Calculated properties

DFT-r2SCAN run on Cu2ZnSnS4 (I-42m, no. 121), point defect Mn_Sn, sublattice concentration 1/4 finished: lattice constant a = 5.394 Å, lattice constant c = 10.74 Å, average distance from the dopant site to its 4 nearest neighbors = 2.331 Å, lattice volume change on a per-atom basis = -1.428 %